Computed values

Cu2CdGeTe4 (space group P1) was studied in LDA (remark: doubtful: it includes the strain energy of another functional's geometry), where its relative energy vs. I-42m ordering equals 51.26 meV per atom.